{"formula": "monoclinic AgSbSe3", "sg": "C2/m, No. 12", "case": "V_Sb[0] defect, 30-atom cell, from the pure elements", "xc": "r2SCAN meta-GGA", "formation energy [eV]": 1.76}